compound  symmetry  system  theory  result
Ge2W5As2Te10  P-6m2  element: As  r2SCAN+rVV10  field gradient Vzz at As -4.76 10²¹ V/m²; asymmetry η of the gradient at As 0.00; quadrupole coupling of ⁷⁵As 35.8 MHz; quadrupole resonance frequency of ⁷⁵As 17.9 MHz
RhSbAs  P2₁/c  -  r2SCAN+rVV10  field gradient Vzz at As -13.69 10²¹ V/m²; asymmetry η of the gradient at As 0.74; quadrupole resonance frequency of ⁷⁵As 55.96 MHz; quadrupole coupling of ⁷⁵As 102.96 MHz